Formula	Symmetry	Functional	Remark	Result
scheelite-type NaO4Re	-	DFT (r2SCAN)	-	unit-cell volume 330.7 Å³; number of atoms in the cell 24
Al2N3Sc	#156	revPBE	-	unit-cell volume (6 atoms) 72.48 Å³
Ca2O5V2	#55	DFT (PBE)	not the ground state	unit-cell volume (Z = 2) 214.9 Å³
ZrRuSb	F-43m	DFT (r2SCAN)	-	unit-cell volume 251.8 Å³; number of formula units Z 4; volume per atom 20.98 Å³
LaFe2Si	P63/mmc	hybrid DFT (HSE06)	doubtful: the cell isn't fully relaxed	unit-cell volume 161.1 Å³; number of atoms in the cell 8
CuZn2AlS4	I-42m	hybrid DFT (HSE06)	-	unit-cell volume 309.1 Å³; number of formula units Z 2
HfN3V2	#139	DFT (PBEsol)	-	unit-cell volume 116.2 Å³; number of atoms in the cell 12
NbO8ScSr4	#12	SevenNet-l3i5 (machine-learned potential)	-	unit-cell volume 425.5 Å³; number of formula units Z 2
AlBr3CaTe	#156	DFT (r2SCAN)	-	unit-cell volume 205.3 Å³; number of formula units Z 1
CrFe4Pd	#216	DFT (r2SCAN)	-	unit-cell volume (Z = 4) 320.8 Å³; volume per atom 13.37 Å³
As3GaIn2	#156	DFT (PBE)	-	unit-cell volume (Z = 1) 166.2 Å³
tetragonal F4PbSn	#129	DFT (PBE)	-	unit-cell volume (Z = 2) 216.7 Å³